First-principles data

## Zr₃NiIr₂Zn₂Ga (space group Amm2)
r2SCAN results
states at the Fermi level per eV per atom of its element (Zr 4d): 0.88
states at the Fermi level per eV per atom of its element (Ni 3d): 0.45
states at the Fermi level per eV per atom of its element (Ir 5d): 0.41
states at the Fermi level per eV per atom of its element (Zn 3d): 0.013
states at the Fermi level per eV per atom of its element (Ga 4s): 0.042
states at the Fermi level per eV per atom of its element (Ga 4p): 0.52

## MoNi₉Al₂ intermetallic (space group P4/mmm)
r2SCAN results
bulk modulus: 219 GPa

## C15 ZrCr₂
HSE06 results
formation energy: 0.14 eV/atom

## C₁₂H₈FeN₁₀ (space group C2/m)
r2SCAN+SOC results
undoped conductivity over relaxation time (900 K): 0.00064 ×10¹⁸ per Ω m s

## CaLaZnIn (space group F-43m), (110) surface, 8.0 Å film
HSE06 results
calculated band gap: 0.00 eV

## film of cubic MgO(100) on cubic Na₃OCl(100)
r2SCAN+rVV10 with HSE06 band edges results
valence offset (film less substrate): -0.426 eV
conduction offset (film less substrate): 2.61 eV

## CaMg₂Ag₄ intermetallic (space group I4/mmm)
HSE12s results
remark: doubtful
density of states within about 0.2 eV of the Fermi level: 0.303 states/eV per atom

## K3Pm2TbS6 (space group C2/m)
r2SCAN+rVV10 results
volume: 26.6 Å³/atom

## RuGa₃ intermetallic (space group P4₂/mnm)
rev-vdW-DF2 results
calculated smallest direct gap: 0.653 eV

## Ba2MoO4 (space group I4/mmm)
r2SCAN results
magnetic moment: 0.00 μB/atom

## strontium nickel zinc arsenide (Sr₂Ni₃ZnAs₄) (space group P4̄m2)
r2SCAN results
electrons per atom (filled shells, As 4p): 4.1
band centre from the Fermi level (filled shells, As 4p): -3.75 eV

## yttrium scandium gallium nitride (Y₂ScGaN₄) (space group Pmmm)
HSE06 results
calculated band gap: 1.55 eV